C13H13N3O2 in #4 by r2SCAN + spin-orbit coupling -> magnitude of the valence-band spin splitting 0.00 meV, SOC-induced conduction-band spin splitting 0.00 meV
Cu2ZnSnSe3S in #1 by r2SCAN + spin-orbit coupling (remark: The undoped crystal's own electrons and holes change the coefficient by 10 μV/K or more up to 10¹⁸ per cm³ at 300 K, up to 10¹⁹ at 600 K and up to 10²⁰ at 900 K, and the second set's often at heavier doping and lower temperature too. Those values, of which some even have their sign reversed, hang on the gap, and on giving electrons and holes the same relaxation time. r2SCAN usually makes a gap too narrow. HSE06 gives these bands a gap of 0.86 eV) -> intrinsic Seebeck coefficient along the direction of highest electrical conductivity at room temperature -226 μV K⁻¹, intrinsic Seebeck coefficient along the direction of highest electrical conductivity at 600 K -116 μV K⁻¹, intrinsic Seebeck coefficient along the direction of highest electrical conductivity at 900 K -93 μV K⁻¹, intrinsic S at room temperature along the principal axis with the second-largest σ -240 μV K⁻¹, intrinsic S at T = 600 K along the principal axis with the second-largest σ -110 μV K⁻¹, intrinsic S at T = 900 K along the principal axis with the second-largest σ -93 μV K⁻¹
Ga4GeSb2Te in #121, antimony vacancy by DD-RSH-CAM (remark: further charges may be stable) -> trap level Et − Ev (+1/−1) 0.43 eV, trap depth Ec − Et (+1/−1) 0.49 eV, trap level Et − Ev (−1/−3) 0.91 eV, trap depth Ec − Et (−1/−3) 0.02 eV
TaCu3Po4 in #215, (100) face by r2SCAN+rVV10 -> valence band maximum below the vacuum level 4.2 eV
C12H44N4O16P4 in P-1 by r2SCAN+rVV10 -> calculated E_gap 6.5 eV
La5Fe3Al2 in #199 by r2SCAN meta-GGA -> Fermi-level DOS projected onto La 5d orbitals (per eV per La atom) 0.64, Fermi-level DOS projected onto La 4f orbitals (per eV per La atom) 0.085, Fermi-level DOS projected onto Fe 3d orbitals (per eV per Fe atom) 0.81, Fermi-level DOS projected onto Al 3p orbitals (per eV per Al atom) 0.38
YWO4 in #65 by r2SCAN+U -> rigidity modulus 82.3 GPa, elastic modulus 216 GPa, negative ratio of transverse to axial strain 0.31, theoretical density 7.13 g/cc, B 190 GPa, universal elastic anisotropy (AU) 2.8
La4Au2O9 in #60 by r2SCAN meta-GGA -> ΔE_hull 7 meV per atom, cohesive energy per atom 5.84 eV/atom, theoretical density 7.79 g/cc, formation energy with SOC -2.649 eV/atom
alpha-Y2Si2O7 in P-1, electrons by HSE06 + spin-orbit coupling -> absolute Seebeck coefficient S(T = 600 K) at doping level N = 1e+18 cm⁻³ -515 μV K⁻¹, absolute Seebeck coefficient S(T = 600 K) at doping level N = 1e+19 cm⁻³ -319 μV K⁻¹, absolute Seebeck coefficient S(T = 600 K) at doping level N = 1e+20 cm⁻³ -139 μV K⁻¹
RbKMnBr4 in #11 by r2SCAN+U+rVV10 -> density of states effective mass for electrons 0.43 m_e, electron effective density of states (Nc) at room temperature 7.1e+18 cm^-3, energy of the next same-spin conduction band above the lowest conduction band 0.26 eV, hole mass 3.4 m_e, density of states effective mass of holes 5.3 m_e, valence-band effective DOS at room temperature 3.1e+20 cm^-3
LaBiO4 in I41/a, electrons by HSE06 + spin-orbit coupling -> absolute Seebeck coefficient S(T = 900 K) at doping level N = 1e+18 cm⁻³ -552 μV K⁻¹, absolute Seebeck coefficient S(T = 900 K) at doping level N = 1e+19 cm⁻³ -356 μV K⁻¹, absolute Seebeck coefficient S(T = 900 K) at doping level N = 1e+20 cm⁻³ -172 μV K⁻¹, absolute Seebeck coefficient S(T = 900 K) at doping level N = 1e+21 cm⁻³ -58 μV K⁻¹
Sr4Hf3ZrO12 in #2, substitutional phosphorus on the oxygen site (site 6 of 6), 1 in 24 by GGA-PBEsol (remark: doubtful: two programs disagree under PBEsol) -> energy of substitution 7.7 eV
MgAlO(PO4) in #14, (100) face, top layer Mg, then O, from the bulk band edges by HSE06 hybrid DFT -> surface EA 1.4 eV
orthorhombic yttrium cobaltite, substitutional zirconium on the yttrium site, in equilibrium with the phases into which the crystal would decompose by r2SCAN with HSE06 band edges -> formation energy at the VBM for charge state +1 -1.34 eV
MgLaCu2Si2 in C2/m, neutral La vacancy, 24-atom cell, from the pure elements by HSE06 hybrid DFT (remark: doubtful: it includes the strain energy of another functional's geometry) -> E_form 5.0 eV
hexagonal zirconium monoxide by HSE06 + spin-orbit coupling -> 300 K conductivity-to-relaxation-time ratio (undoped) 4.2 ×10¹⁸ per Ω m s, 600 K conductivity-to-relaxation-time ratio (undoped) 6.1 ×10¹⁸ per Ω m s, 900 K conductivity-to-relaxation-time ratio (undoped) 8.3 ×10¹⁸ per Ω m s